Os2Si3Ti2W2 in Ima2 was studied in GGA-PBE, where its conventional cell volume (Z = 4) equals 524.2 Å³.

Within r2SCAN meta-GGA, Co3Ir2Rh in Pmm2 is found to have a unit cell volume of 76.48 Å³ and a number of atoms in the cell of 6.

beta-manganese dioxide in P4_2/mnm was studied in r2SCAN meta-GGA, where its conventional cell volume (6 atoms) equals 54.97 Å³ and its volume per atom equals 9.162 Å³.

Within vdW-DF3-opt1, CuGa2PdTi2 in P-6m2 is found to have a cell volume V (Z = 1) of 87.04 Å³.

N2NbTa in P-6 was studied in PET-MAD-S 1.6 (machine-learned potential), where its conventional cell volume equals 137.7 Å³ and its number of atoms in the cell equals 12.

Magnéli phase O15Ti8 was studied in r2SCAN meta-GGA, where its volume of the conventional unit cell equals 483.9 Å³, its number of atoms in the cell equals 46 and its volume per atom equals 10.52 Å³.

Within HSE06 hybrid DFT, AlHgIS in P3m1 is found to have a cell volume V of 130.4 Å³ and a number of atoms in the cell of 4.

Within r2SCAN meta-GGA, FeIr6Mn5 in Cmmm is found to have a unit cell volume of 324.5 Å³ and a number of atoms in the cell of 24.

Within GGA-PBEsol, C5Si3Ti2 in R3m is found to have a cell volume (hexagonal axes, 30 atoms) of 339.0 Å³.

Within Stillinger-Weber (force field), CdHg3SSeTe2 in Cm is found to have a cell volume (16 atoms) of 479.2 Å³ and a volume per atom of 29.95 Å³.

BaO6Sr5 in P-62m was studied in r²SCAN+D3(BJ), where its conventional cell volume (Z = 1) equals 207.5 Å³ and its volume per atom equals 17.29 Å³.

NbO5Ta in Cm was studied in GGA-PBEsol, where its cell volume V equals 193.7 Å³ and its number of formula units Z equals 2.

CoH5K2Sr in I4mm was studied in r2SCAN meta-GGA, where its conventional cell volume equals 268.6 Å³, its number of formula units Z equals 2 and its volume per atom equals 14.92 Å³.

FGaHfN2 in P-6m2 was studied in PET-MAD-S 1.6 (machine-learned potential), where its conventional cell volume equals 59.97 Å³, its number of formula units Z equals 1 and its volume per atom equals 11.99 Å³.

CoN5Ti2W in Cm was studied in HSE06 hybrid DFT, where its volume of the conventional unit cell (18 atoms) equals 190.1 Å³.

Ag2BeSnTe4 in P1 was studied in r2SCAN meta-GGA, where its cell volume equals 487.8 Å³, its number of formula units Z equals 2 and its volume per atom equals 30.48 Å³.

Within GGA-PBEsol, LiMoNaO6Zr in R3 is found to have a cell volume (hexagonal axes) of 349.2 Å³, a number of atoms in the cell of 30 and a volume per atom of 11.64 Å³.

NiSTe in C2/m was studied in r2SCAN meta-GGA, where its unit cell volume (Z = 4) equals 233.4 Å³ and its volume per atom equals 19.45 Å³.

zinc germanium phosphide in Aem2 was studied in PET-OMat-S (machine-learned potential), where its unit cell volume equals 658.4 Å³ and its number of atoms in the cell equals 32.

Within r2SCAN meta-GGA, CdNa in Fd-3m is found to have a unit cell volume of 381.1 Å³, a number of atoms in the cell of 16 and a volume per atom of 23.82 Å³.

O3SrZn2 in Cmc2_1 was studied in r2SCAN meta-GGA, where its unit-cell volume equals 340.8 Å³ and its number of formula units Z equals 4.

Within GGA-PBEsol, Sc4CoZnAlGa in R3m is found to have a volume of the unit cell (hexagonal axes) of 419.0 Å³ and a number of atoms in the cell of 24.

CuLa2NiSb2 in P-6m2 was studied in GGA-PBEsol, where its unit cell volume equals 140.9 Å³ and its number of formula units Z equals 1.

Ag2Al2Cu in Immm was studied in EAM (force field) (remark: doubtful: it relaxed to a cell whose proportions differ from the given one's by over 8%), where its cell volume V equals 159.1 Å³ and its number of formula units Z equals 2.